- rutile HfO2 [P42/mnm]: LDA cell volume 73.03 Å³, number of formula units Z 2
- monoclinic HfMo2O6 [P21]: r2SCAN cell volume V 416.2 Å³, number of atoms in the cell 36
- Ta2WMoSe8 [Pmm2]: r2SCAN+rVV10 unit-cell volume (12 atoms) 258.5 Å³, volume per atom 21.54 Å³
- A15 Cr3Si: r2SCAN unit-cell volume 89.90 Å³, number of atoms in the cell 8
- AuSbS2 [Pm]: r2SCAN+D4 unit cell volume (Z = 1) 105.9 Å³, volume per atom 26.48 Å³
- tetragonal CoFeMoO6 [P42nm]: r2SCAN+rVV10 cell volume V 179.1 Å³, number of formula units Z 2
- monoclinic YHTeSe [Pm]: LDA unit cell volume (Z = 2) 201.0 Å³
- PdCd [Pmma]: PBEsol unit cell volume 66.07 Å³, number of atoms in the cell 4, volume per atom 16.52 Å³
- orthorhombic CoPa2SnO8 [Cmmm]: r2SCAN+U volume of the unit cell 325.0 Å³, number of formula units Z 2, volume per atom 13.54 Å³
- hexagonal HfC [P63/mmc]: LDA unit-cell volume (Z = 2) 56.88 Å³, volume per atom 14.22 Å³
- cubic CsCdCl3 [Pm-3m]: PET-OMat-S (machine-learned potential) cell volume (5 atoms) 151.5 Å³, volume per atom 30.30 Å³
- Ti3Rh [Pm-3n]: PBE unit-cell volume 126.7 Å³, number of formula units Z 2
- orthorhombic YSc2O4 [Cmcm]: r2SCAN cell volume V 331.8 Å³, number of formula units Z 4, volume per atom 11.85 Å³
- Zr26Pd21Cu5Sn26 [R3]: r2SCAN unit-cell volume (hexagonal axes, 234 atoms) 4949 Å³
- hexagonal Sc3Be3Ge2Si [P-6m2]: r2SCAN volume of the conventional unit cell 138.7 Å³, number of atoms in the cell 9, volume per atom 15.41 Å³
- triclinic Na2S2O7 [P1]: PBEsol unit-cell volume 160.4 Å³, number of atoms in the cell 11